formula & symmetry & system & functional & remark & result \\
\hline
Na$_2$PtF$_6$ & P321 & - & r²SCAN & - & electron DOS effective mass 28 mₑ; effective density of states at the conduction band edge at 300 K 3.6e+21 cm⁻³; CB1–CB2 separation 0.00 eV; hole eff. mass 19 mₑ; hole DOS mass m$_{dh}$ 14 mₑ; effective valence band density of states (300 K) 1.3e+21 cm⁻³ \\
C18H10S2 & P21/c & - & r2SCAN+rVV10 & - & energy above hull (E$_{hull}$) 159 meV atom⁻¹; cohesive energy per atom 5.56 eV atom⁻¹; density 1.57 g/cc \\
CuSi$_2$P$_3$ & Cc & silicon antisite on the phosphorus site, site 4a: 0.12 0.25 0.88 & r2SCAN with HSE06 band edges & - & (-1/0) acceptor level above the valence band 0.05 eV; (-1/0) acceptor level below the conduction band 0.93 eV \\
Cs$_2$IrOCl$_5$ & Cmcm & - & HSE06 & - & calculated lowest direct bandgap 2.87 eV \\
Pt$_4$AlSi & P4/mmm & - & r²SCAN & metallic, and in good metals electrons carry most of the heat & B/G ratio 2.76; longitudinal wave velocity 4.61 km s⁻¹; shear wave velocity 2.28 km s⁻¹; mean sound velocity v$_m$ 2.56 km s⁻¹; Debye characteristic temperature 304 K; minimum phonon thermal conductivity 0.81 W/m-K \\
Pt$_2$AuSn$_4$ & R$\bar{3}$m & - & PET-OMat-S (machine-learned potential) & - & K$_0$ 91 GPa \\
ZrNi & Pmma & - & r²SCAN & - & interband ε$_2$ at 3 eV 16; interband ε$_2$ at 5 eV 12 \\
YBiO$_4$ & P2/c & - & r²SCAN & - & shear modulus G 43 GPa; E 116 GPa \\
La$_2$CCl & R$\bar{3}$m & - & r²SCAN & - & abs. cross section per particle volume (small sphere in water, 400–700 nm) 11 μm²/μm³; abs. cross section per particle volume (small sphere in water, 700–1350 nm) 15 μm²/μm³ \\
InGa$_5$Al$_2$P$_8$ & R3m & - & r²SCAN & - & lowest ω$_{opt}$(Γ) (< 0 if imaginary) 38.21 cm^-1; isotropic average of the lattice thermal conductivity tensor at 300 K 34.75 W/m-K; lattice thermal conductivity perpendicular to the c axis at 300 K 41.98 W/m-K; c-axis lattice thermal conductivity at 300 K 20.29 W/m-K; isotopically pure lattice thermal conductivity κ$_{pure}$ at 300 K, averaged over x, y and z 35.82 W/m-K \\
CrMn$_6$GaN$_2$ & P4/mmm & - & r²SCAN & - & mean ε2 over 800–2500 nm (interband only, no Drude term) 22 \\
NbON & P1 & - & r²SCAN & - & electron DOS effective mass 1.9 mₑ; effective density of states at the conduction band edge at 300 K 6.7e+19 cm⁻³; CB1–CB2 separation 0.10 eV; hole eff. mass 1.8 mₑ; hole DOS mass m$_{dh}$ 3.4 mₑ; effective valence band density of states (300 K) 1.6e+20 cm⁻³ \\